Computed values

Within HSE06 + SOC, Na2AuSb (Cmcm) is found to have a undoped Seebeck coefficient (300 K) of -172 μV/K, a undoped Seebeck coefficient (600 K) of -118 μV/K and a undoped Seebeck coefficient (900 K) of -100 μV/K. Within r2SCAN, monoclinic Rb₃ScO₃ (C2/m) is found to have a field gradient Vzz (Sc) of 5.88 ×10²¹ V/m², a field gradient's asymmetry (Sc) of 0.35, a quadrupole coupling size (Sc) of 31.3 MHz and a highest NQR line (Sc) of 6.61 MHz.